Calculated properties

| Crystal | Space group | System | Method | Remark | Result |
|---|---|---|---|---|---|
| H4 Mn7 O24 P6 | P1̄ | - | r2SCAN+U | - | energy above the ground-state hull 0.0 meV/atom; density 3.51 g/cm³ |
| Sb1 Sn1 Ti1(001) surface | Fddd | - | PBEsol | - | surface energy per unit area 1.13 J/m2 |
| As1 Bi1 S3 | Pnma | - | r2SCAN+rVV10 | - | density 5.09 g/cm³; signed distance to the hull of all other phases (positive above) 44 meV/atom; E_coh 3.22 eV per atom |
| Ca4SbPO | I4mm | - | r2SCAN | - | averaged LO-phonon energy ELO 34 meV |
| Ba2 Be2 Hf1 O6 | R3̄m | - | r2SCAN | - | me* (∥ ab) 1.8 mₑ; electron effective mass along c 1.0 mₑ |
| Li8Ta2O9 | P-1 | Dy on Li's site, site 2i at 0.29 0.63 0.05 | r2SCAN with HSE06 band edges | further charges may be stable | zero-phonon line energy E_ZPL for capture of a hole by the defect with charge +1 4.73 eV; average phonon energy for hole capture in charge state +1 79 meV; photoluminescence peak energy for radiative recombination of a valence-band hole with the defect in charge state +1 3.64 eV |
| TiTa2W3 | P-3m1 | - | WC | - | mean density of states in a window of roughly ±0.2 eV centred on EF 1.060 states/eV per atom |
| β-Al0.25In0.5Ga1.25O3/β-AlIn0.5Ga0.5O3 on β-Al0.5In0.5GaO3(−201) | - | - | a dielectric-dependent hybrid with spin–orbit coupling | this method failed a lab check: barrier for holes | VBO (first layer relative to the second layer) 0.201 eV |
| Bi1 N3 O9 | P2₁/c | - | r2SCAN+rVV10 shifted to the HSE06 gap | - | long-wavelength refractive index 1.81; optical permittivity ε_opt 3.27; n at 589 nm 1.85; double refraction at long wavelengths 0.097; birefringence value (Δn) at λ = 589 nm 0.103; Abbe coefficient 30 |
| Cs1 K1 P1 | P3̄m1 | - | r2SCAN+rVV10 | - | first-neighbor distance r(P–P) 2.25 Å; first-neighbor distance r(K–K) 3.18 Å; shortest Cs–K bond length 3.66 Å |
| Mg2 Se1 Te1 | P4̄m2 | - | PBEsol | - | average volume per atom 29.6 Å³ per atom |
| PdS2 on HfSe2 | - | - | r2SCAN+rVV10 | - | interfacial binding energy (Eb) 14.83 meV/Å²; vertical distance between the layers 3.265 Å; interface dipole -0.053 eV |